formula & space group & method & result \\
\hline
K$_{8}$Na$_{3}$LiP$_{4}$ & Imm2 & PET-OMat-S+D3(BJ) (machine-learned potential) & volume of the conventional unit cell 910.2 Å³; number of formula units Z 2 \\
tetragonal europium orthovanadate & I4$_{1}$/amd & rev-vdW-DF2 & volume of the conventional unit cell 338.6 Å³; number of atoms in the cell 24 \\
Ca$_{4}$As$_{2}$HBr & R-3m & DFT (LDA) & volume of the conventional unit cell (hexagonal axes) 555.8 Å³; number of atoms in the cell 24 \\
ScCu$_{3}$P$_{2}$ & P-3m1 & hybrid DFT (HSE06) & volume of the conventional unit cell 84.42 Å³; number of atoms in the cell 6 \\
BaSr$_{2}$PdO$_{5}$ & Immm & DFT (r2SCAN) & volume of the conventional unit cell (Z = 2) 274.7 Å³ \\
AlB2N3 & P3m1 & PET-MAD-S 1.6 (machine-learned potential) & volume of the conventional unit cell (6 atoms) 44.30 Å³ \\
TiPt$_{3}$Al$_{2}$ & P-3m1 & DFT (PBE) & volume of the conventional unit cell 91.69 Å³; number of atoms in the cell 6; volume per atom 15.28 Å³ \\
Y$_{2}$Au & Cmc2$_{1}$ & DFT (r2SCAN) & volume of the conventional unit cell (12 atoms) 331.6 Å³ \\
In2NP & P3m1 & vdW-DF3-opt2 & volume of the conventional unit cell 164.6 Å³; number of atoms in the cell 8; volume per atom 20.58 Å³ \\
SrAu$_{2}$ZnSn & C2 & DFT (PBEsol) & volume of the conventional unit cell 680.1 Å³; number of atoms in the cell 30 \\
α-tin & - & DFT (PBEsol) & volume of the conventional unit cell (8 atoms) 280.4 Å³; volume per atom 35.05 Å³ \\
V$_{6}$CrMn & Cmmm & PET-OMat-S (machine-learned potential) & volume of the conventional unit cell 204.0 Å³; number of formula units Z 2 \\
Ga3Sb2As & Cmc21 & r2SCAN+rVV10 & volume of the conventional unit cell 632.6 Å³; number of atoms in the cell 24 \\
calcium fluoride & Fm-3m & MACE-MPA-0 (machine-learned potential) & volume of the conventional unit cell 169.4 Å³; number of atoms in the cell 12 \\
CdZn5SSe5 & Cm & rev-vdW-DF2 & volume of the conventional unit cell 572.6 Å³; number of formula units Z 2 \\
Bi$_{2}$Si$_{2}$O$_{7}$ & C2/m & DFT (PBEsol) & volume of the conventional unit cell (Z = 2) 305.8 Å³ \\